{"formula": "HfV5W2", "sg": "I4/mmm", "xc": "r2SCAN", "unit-cell volume (Z = 2) [Å³]": 237.4}